DFT results

| Formula | Symmetry | System | Functional | Result |
|---|---|---|---|---|
| BaSrCuZn | R3m | - | r²SCAN+rVV10 | average Bader volume of Ba 42.5 Å³; average Bader volume of Sr 39.6 Å³; average Bader volume of Cu 27.6 Å³; average Bader volume of Zn 28.4 Å³ |
| RbNaReH9 | Pnma | - | r²SCAN shifted to the HSE06 gap | n(0) 1.75; high-frequency dielectric constant ε_∞ 3.07; refractive index n (λ = 589 nm) 1.78; long-wavelength birefringence 0.011; birefringence at 589 nm 0.011; Abbe value 40 |
| intermetallic Ti2Ni3PdAl2 | P-4m2, no. 115 | - | DFT-r2SCAN | occupation n_3p per Al atom 2.7; E_F-referenced center of mass of the occupied Al 3p partial DOS -3.55 eV |
| intermetallic Mg3In | P63/mmc, no. 194 | - | HISS | volume 22.4 Å3/atom |
| francium lithium lead sulfide (FrLiPbS2) | C2/m, no. 12 | - | r²SCAN+rVV10 | volume 31.2 Å3/atom |
| AlSiTe3 | C2/m, no. 12 | - | evGW@r²SCAN | calculated E_g (direct) 2.076 eV |
| I-42d ZnSnSb2(101) on P42/mnm ZnF2(100) | - | - | r²SCAN+rVV10 | work of separation 0.412 J/m2; minimum distance across the interface d_min 2.10 Å; interface dipole (ID) -0.571 eV |
| YZr2Al2 | P4/mbm | - | DFT-r2SCAN | occupation n_4d per Y atom 2.1; E_F-referenced center of mass of the occupied Y 4d partial DOS -1.18 eV; occupation n_4d per Zr atom 3.1; E_F-referenced center of mass of the occupied Zr 4d partial DOS -1.26 eV; occupation n_3p per Al atom 2.3; E_F-referenced center of mass of the occupied Al 3p partial DOS -2.00 eV |
| InGa3NSb3 | P3m1, no. 156 | - | DFT (LDA) | calculated bandgap 0.00 eV |
| Ca2MgZn | Fm-3m | - | DFT-r2SCAN | net magnetic moment μ 0.00 μ_B/atom |
| Y2P4O13 | C2221 | - | DFT-r2SCAN | mean vibrational wavenumber of the Y sublattice 189 cm-1; mean vibrational wavenumber of the P sublattice 651 cm-1; mean vibrational wavenumber of the O sublattice 519 cm-1 |
| terbium palladium germanide (TbPd2Ge2) | I4/mmm, no. 139 | - | DFT-r2SCAN | vibrational contribution to the free energy at 50 K 24 meV per atom; vibrational contribution to the free energy at 100 K 18 meV per atom; vibrational contribution to the free energy at 200 K -6 meV per atom; vibrational contribution to the free energy at 298 K -42 meV per atom; vibrational contribution to the free energy at 600 K -195 meV per atom; vibrational contribution to the free energy at 1000 K -458 meV per atom |
| Sr2Ge3Si | Fmmm | - | DFT-r2SCAN | density of states at the Fermi level 0.36 per eV per atom |
| Si2BP(001) slab | I-42d, no. 122 | top layer 2 Si, then BP, from the bulk band edges | DFT-HSE06 | surface ionisation energy 5.54 eV |
| Ba4Au2O7 | P21/c | - | r²SCAN+U | E_form -2.07 eV/atom |
| strontium lead tin selenide (SrPbSn2Se4) | P2/m, no. 10 | - | r²SCAN+rVV10 shifted to the HSE06 gap | n(0) 3.85; high-frequency dielectric constant ε_∞ 14.8; refractive index n (λ = 589 nm) 4.53; long-wavelength birefringence 0.088; birefringence at 589 nm 0.369; absorption threshold for vertical transitions at α = 1 μm⁻¹ 0.82 eV |
| gadolinium platinum aluminum silicide (Gd2PtAl4Si2) | I4/mmm, no. 139 | - | DFT-r2SCAN | net magnetic moment μ 1.59 μ_B/atom |
| intermetallic BaNiCuGa | R3m, no. 160 | - | DFT-r2SCAN | bulk modulus B_0 62 GPa |
| Na3Gd(BO3)2 | P21/c | - | DFT-r2SCAN | max. phonon frequency 1398 cm-1; highest zone-centre LO frequency 1398 cm-1; average phonon frequency ⟨ω⟩ 439 cm-1; Debye temperature Θ_D based on the mean phonon frequency ⟨ω⟩ 843 K; largest phonon band gap 247 cm-1; zero-point energy 81.7 meV per atom |
| Pd6SnSbTe | I4mm, no. 107 | - | DFT-r2SCAN | Pd–Sb nearest-neighbor distance 2.58 Å; Pd–Te nearest-neighbor distance 2.75 Å; Pd–Sn nearest-neighbor distance 2.81 Å; shortest Pd–Pd bond length 2.82 Å |
| intermetallic Hf3NiZn2Al3 | P-62m, no. 189 | - | DFT-r2SCAN | Ni NQCC (absolute value) 7.25 MHz; position of the highest-frequency peak in the nickel NQR spectrum 3.63 MHz; EFG tensor eigenvalue V_zz for Zn -4.06 ×10²¹ V/m²; EFG asymmetry parameter η at the Zn site 0.00; Zn NQCC (absolute value) 12.0 MHz; position of the highest-frequency peak in the zinc NQR spectrum 3.59 MHz |
| SrMg3SiN4 | I41/a, no. 88 | Si_Mg, Wyckoff site 16f, x = 0.03, y = 0.4, z = 0.06, optimal growth conditions for forming this defect | r²SCAN with HSE06 band edges | E_form (E_F at midgap) 0.64 eV |
| intermetallic ScTaPt2Sn2 | Pmn21, no. 31 | - | DFT-r2SCAN | Ta NQCC (absolute value) 336 MHz; position of the highest-frequency peak in the tantalum NQR spectrum 68.3 MHz |
| lanthanum manganese titanium sulfide (La2MnTiS6) | P21/c, no. 14 | - | DFT-r2SCAN | average net Bader charge per La atom 1.96 e; average net Bader charge per Mn atom 1.29 e; average net Bader charge per Ti atom 1.88 e; average net Bader charge per S atom -1.18 e |